First-principles data

With DFT (r2SCAN), we obtain for La6Ru2Ag (space group No. 12) a lanthanum 5d occupation number per atom of 2.3, an occupied La 5d band centre relative to E_F of -1.56 eV, a lanthanum 4f occupation number per atom of 0.2, an occupied La 4f band centre relative to E_F of -1.52 eV, a ruthenium 4d occupation number per atom of 7.2 and an occupied Ru 4d band centre relative to E_F of -2.17 eV.
With DFT (r2SCAN), we obtain for Ca2Al3Sn (space group No. 166) an aluminum 3p occupation number per atom of 2.5, an occupied Al 3p band centre relative to E_F of -3.07 eV, a tin 5s occupation number per atom of 1.4, an occupied Sn 5s band centre relative to E_F of -7.38 eV, a tin 5p occupation number per atom of 3.3 and an occupied Sn 5p band centre relative to E_F of -2.80 eV.
With r2SCAN+U+rVV10, we obtain for K2InCrBr6 (space group No. 14) a potassium 3p occupation number per atom of 6.0, a DOS-weighted average of E − E_VBM over occupied K 3p states of -13.46 eV, an indium 5s occupation number per atom of 1.8, a DOS-weighted average of E − E_VBM over occupied In 5s states of -2.87 eV, an indium 5p occupation number per atom of 1.0 and a chromium 3d occupation number per atom of 4.6.
With r2SCAN+U+rVV10, we obtain for KCuMn2Br8 (space group No. 147) a bromine 4p occupation number per atom of 5.5 and an occupied Br 4p band centre relative to E_F of -2.08 eV.
Calculations on CuBeAsO4 (space group No. 82) with DFT (r2SCAN) yield a copper 3d occupation number per atom of 9.8, a DOS-weighted average of E − E_VBM over occupied Cu 3d states of -0.67 eV, an arsenic 4s occupation number per atom of 0.6, a DOS-weighted average of E − E_VBM over occupied As 4s states of -12.11 eV, an arsenic 4p occupation number per atom of 1.2 and a DOS-weighted average of E − E_VBM over occupied As 4p states of -8.34 eV.
Calculations on Mg2NiAl3 (space group No. 194) with DFT (r2SCAN) yield a nickel 3d occupation number per atom of 9.0, an occupied Ni 3d band centre relative to E_F of -2.19 eV, an aluminum 3p occupation number per atom of 2.8 and an occupied Al 3p band centre relative to E_F of -3.67 eV.
Calculations on Ti2MoCo (space group P4/mmm) with DFT (r2SCAN) yield a titanium 3d occupation number per atom of 2.9, an occupied Ti 3d band centre relative to E_F of -1.82 eV, a molybdenum 4d occupation number per atom of 5.5, an occupied Mo 4d band centre relative to E_F of -1.89 eV, a cobalt 3d occupation number per atom of 7.8 and an occupied Co 3d band centre relative to E_F of -2.24 eV.
With DFT (r2SCAN), we obtain for β-DyAl3 a dysprosium 5d occupation number per atom of 2.7, an occupied Dy 5d band centre relative to E_F of -2.43 eV, an aluminum 3p occupation number per atom of 2.0 and an occupied Al 3p band centre relative to E_F of -3.25 eV.